Computed values

[HSE06+D3(BJ)] TaNbSe in P4mm, no. 99, P4mm-type order, 27% pairs of dissimilar atoms (remark: doubtful: it includes the strain energy of another functional's geometry): energy relative to the P4mm order with 54% unlike pairs = 2.937 meV/atom